Calculated properties

Task: estimate the HSE06 + SOC result for holes in zinc-blende GeSi (F-43m, no. 216).
Answer: Seebeck coefficient at 900 K (doping 1e+18 per cm³) 584 μV/K, Seebeck coefficient at 900 K (doping 1e+19 per cm³) 420 μV/K, Seebeck coefficient at 900 K (doping 1e+20 per cm³) 234 μV/K and Seebeck coefficient at 900 K (doping 1e+21 per cm³) 89 μV/K

Q: What does DFT (r2SCAN) give for the (111) surface of L12 Cu3Au (Pm-3m)?
A: The work function is 4.89 eV.